Q: What does DFT (r2SCAN) give for TaIrRhIn (I-4m2)?
A: The cell volume (Z = 2) is 128.7 Å³.

Task: estimate the r²SCAN+rVV10 result for triclinic C$_{13}$H$_{14}$CuN$_4$O$_2$S (#2).
Answer: cell volume (Z = 2) 675.5 Å³

Q: What does r²SCAN+U+rVV10 give for CsCrCl3 (Cc)?
A: The cell volume (Z = 8) is 1066 Å³.

Q: What does DFT (r2SCAN) give for orthorhombic Al$_4$CaRu (#51)?
A: The cell volume is 223.4 Å³ and the number of atoms in the cell is 12.

Task: estimate the optPBE-vdW result for monoclinic Hg$_2$Li$_2$SeTe (#12).
Answer: cell volume 658.3 Å³ and number of formula units Z 4

Q: What does PET-OMat-S (machine-learned potential) give for tetragonal zircon BiVO4 (I41/amd)?
A: The cell volume (Z = 4) is 356.5 Å³.

Task: estimate the DFT (r2SCAN) result for monoclinic Ag$_{14}$FPt$_8$ (#10).
Answer: cell volume 374.2 Å³, number of formula units Z 1 and volume per atom 16.27 Å³

Task: estimate the hybrid DFT (HSE06) result for SrH2 (P63/mmc).
Answer: cell volume 83.31 Å³, number of formula units Z 2 and volume per atom 13.88 Å³

Task: estimate the r²SCAN+rVV10 result for orthorhombic ClO$_3$STb (#62).
Answer: cell volume (24 atoms) 423.4 Å³

Task: estimate the MACE-MPA-0 (machine-learned potential) result for tetragonal PdPtSi (#129).
Answer: cell volume 89.03 Å³ and number of formula units Z 2

Q: What does DFT (r2SCAN) give for orthorhombic O$_2$Sb (#33)?
A: The cell volume (24 atoms) is 313.0 Å³.

Task: estimate the DFT-PBE result for ZrOS (Pnma).
Answer: cell volume (Z = 4) 179.0 Å³

Task: estimate the hybrid DFT (HSE06) result for In3GaAl2As2P4 (Cm).
Answer: cell volume (24 atoms) 568.9 Å³

Task: estimate the DFT (r2SCAN) result for trigonal CN$_2$O$_2$Sr$_3$ (#164).
Answer: cell volume 135.0 Å³ and number of atoms in the cell 8

Task: estimate the DFT-PBEsol result for orthorhombic C$_3$HfTiW (#44).
Answer: cell volume (12 atoms) 128.2 Å³

Q: What does r²SCAN+rVV10 give for triclinic C$_{14}$H$_{13}$N$_5$OZn (#2)?
A: The cell volume (Z = 2) is 642.6 Å³.

Q: What does BEEF-vdW give for HfZrCl4 (Pm)?
A: The cell volume (6 atoms) is 135.1 Å³ and the volume per atom is 22.52 Å³.

Q: What does DFT-PBE give for BaCu2SnSe4 (Ama2)?
A: The cell volume (32 atoms) is 878.1 Å³ and the volume per atom is 27.44 Å³.

Task: estimate the DFT (r2SCAN) result for trigonal ordered Mg$_{0.5}$Zn$_{0.5}$O (#156).
Answer: cell volume (4 atoms) 47.27 Å³

Task: estimate the r²SCAN+rVV10 result for monoclinic AlBa$_5$I$_5$ (#12).
Answer: cell volume 1046 Å³ and number of atoms in the cell 22

Task: estimate the PBE+SOC result for rock-salt SbY (#225).
Answer: cell volume (8 atoms) 238.7 Å³

Task: estimate the DFT (r2SCAN) result for CrAl (Cmcm) (remark: doubtful).
Answer: cell volume 105.9 Å³ and number of formula units Z 4

Task: estimate the optB86b-vdW result for YTe3 (Cmcm).
Answer: cell volume 478.6 Å³ and number of formula units Z 4

Q: What does vdW-DF give for hexagonal MoPRu (#189)?
A: The cell volume (9 atoms) is 129.2 Å³ and the volume per atom is 14.36 Å³.